Task: estimate the r2SCAN+U+rVV10 result for Ag$_{2}$MoCl$_{6}$ [#2].
Answer: per-atom electron population of the occupied Ag(4d) states 9.9, centroid of the occupied Ag 4d PDOS (E$_{VBM}$ = 0) -1.86 eV, per-atom electron population of the occupied Mo(4d) states 4.4, per-atom electron population of the occupied Cl(3p) states 5.4 and centroid of the occupied Cl 3p PDOS (E$_{VBM}$ = 0) -2.90 eV

Task: estimate the DFT-r2SCAN result for La$_{2}$PdAl [#160].
Answer: per-atom electron population of the occupied Al(3p) states 2.1 and mean energy of the filled aluminum 3p states measured from the Fermi level -1.87 eV